Computed values

CsGaS2-mC16 in C2/c; r2SCAN+rVV10; unit cell volume (16 atoms): 482.6 Å³; volume per atom: 30.16 Å³
SiAsS in P-1; vdW-DF3-opt2; unit cell volume: 136.7 Å³; number of formula units Z: 2; volume per atom: 22.79 Å³
Br5ClCs2Rh in I4mm, No. 107; HSE06; unit cell volume: 640.2 Å³; number of atoms in the cell: 18
Cr2O6Ta in P4_2/mnm, No. 136; PBE; unit cell volume (Z = 2): 189.9 Å³
FeSi-type CoGe; PBEsol; unit cell volume: 95.29 Å³; number of atoms in the cell: 8
Zr2Si3C3Sn2 in R3m; rev-vdW-DF2; unit cell volume (hexagonal axes): 491.5 Å³; number of formula units Z: 3
beta-cristobalite O2Si in I-42d, No. 122; MS-B86bl; unit cell volume: 190.2 Å³; number of atoms in the cell: 12
Cu3Ti2 in I4/mmm, No. 139; PET-OMat-S (machine-learned potential); unit cell volume: 139.2 Å³; number of atoms in the cell: 10
Sc3NiSn2 in Pnma; r2SCAN+rVV10; unit cell volume (24 atoms): 502.3 Å³; volume per atom: 20.93 Å³
AlAsGaSb in P3m1, No. 156; r²SCAN; unit cell volume (4 atoms): 103.3 Å³
AlCl4In in Pnma, No. 62; r2SCAN+rVV10; unit cell volume: 676.6 Å³; number of formula units Z: 4
Ba3FeMoO9Tc in P4mm, No. 99; r²SCAN; unit cell volume (15 atoms): 198.8 Å³